SnZnSeTe (#6)
functional: HISS
unit cell volume (Z = 1): 123.8 Å³
volume per atom: 30.96 Å³

Sr₃MgHfN₄ (#52)
functional: r2SCAN+rVV10
unit cell volume (Z = 4): 635.4 Å³

Mn₄ZnGaN₂ (#187)
functional: r2SCAN+rVV10
unit cell volume (Z = 1): 89.59 Å³

ordered Rb₁.₅Li₀.₅O (#136)
functional: DFT-r2SCAN
unit cell volume: 280.7 Å³
number of atoms in the cell: 12

LaScPd2Ga2 (P-3m1)
functional: DFT-r2SCAN
unit cell volume: 120.3 Å³
number of formula units Z: 1

ZnIn₂ZrS₄ (#10)
functional: r2SCAN+rVV10
unit cell volume (8 atoms): 174.8 Å³
volume per atom: 21.85 Å³

Ir₃Ni₂ (#166)
functional: DFT-r2SCAN
unit cell volume (hexagonal axes, 15 atoms): 195.7 Å³

Cs₃NbO₈ (#121)
functional: DFT-PBEsol
unit cell volume (24 atoms): 445.1 Å³

NbGaGe (#63)
functional: DFT-r2SCAN
unit cell volume: 195.5 Å³
number of atoms in the cell: 12

OsSn (#198)
functional: DFT-r2SCAN
unit cell volume: 139.4 Å³
number of formula units Z: 4
volume per atom: 17.43 Å³

Zn₂CdS₂Se (#156)
functional: PET-MAD-S 1.6 (machine-learned potential)
unit cell volume: 109.9 Å³
number of formula units Z: 1

Ta₂TiBi (#63)
functional: SOGGA11
unit cell volume: 326.5 Å³
number of atoms in the cell: 16

Sc₂ZrZnC (#123)
functional: DFT-PBEsol
unit cell volume (5 atoms): 88.00 Å³

AgSn3Cl7 (P21)
functional: r2SCAN+rVV10
unit cell volume: 619.7 Å³
number of atoms in the cell: 22
volume per atom: 28.17 Å³

CsCuO (#63)
functional: DFT-PBEsol
unit cell volume (Z = 4): 304.8 Å³

Ti₂NbVS₈ (#47)
functional: SevenNet-0 (machine-learned potential)
unit cell volume: 234.6 Å³
number of atoms in the cell: 12

MgZnO₂ (#123)
functional: PET-OMat-S (machine-learned potential)
unit cell volume: 39.77 Å³
number of formula units Z: 1

CuIr₂ (#164)
functional: DFT-r2SCAN
unit cell volume (3 atoms): 40.47 Å³

ZnCdSn₂P₂As₂ (#5)
functional: DFT-PBEsol
unit cell volume: 399.6 Å³
number of atoms in the cell: 16

BeZn₄SSe₄ (#160)
functional: DFT-r2SCAN
unit cell volume (hexagonal axes, 30 atoms): 629.7 Å³

SnPtS₃Se (#46)
functional: SevenNet-0 (machine-learned potential)
unit cell volume (Z = 4): 575.3 Å³

Pb₃C₂Ge (#156)
functional: MACE-MPA-0 (machine-learned potential)
unit cell volume: 273.3 Å³
number of formula units Z: 2

Hf₆ZnBi₂ (#189)
functional: HSEsol
unit cell volume: 192.3 Å³
number of formula units Z: 1

LuIr₃Be₂ (#191)
functional: DFT-r2SCAN
unit cell volume: 84.54 Å³
number of atoms in the cell: 6
volume per atom: 14.09 Å³

BaSrAuCl₂F₃ (#67)
functional: DFT-r2SCAN
unit cell volume (32 atoms): 697.6 Å³
volume per atom: 21.80 Å³

V₆IrAu (#200)
functional: DFT-PBEsol
unit cell volume (8 atoms): 108.2 Å³

EuSmAl₂ (#57)
functional: PBE+U
unit cell volume (Z = 4): 418.1 Å³

BaCu9Ge4 (I4/mcm)
functional: DFT-r2SCAN
unit cell volume (56 atoms): 819.8 Å³
volume per atom: 14.64 Å³

Sr2La2O5 (Cmcm)
functional: DFT-r2SCAN
unit cell volume (36 atoms): 629.6 Å³

Mg₂Pb₄S₅Se (#25)
functional: vdW-DF
unit cell volume: 316.0 Å³
number of formula units Z: 1

NbSiC2 (P63mc)
functional: r2SCAN+rVV10+SOC
unit cell volume (Z = 2): 98.00 Å³

HgB2S2 (P-3m1)
functional: r2SCAN+rVV10
unit cell volume: 81.05 Å³
number of atoms in the cell: 5
volume per atom: 16.21 Å³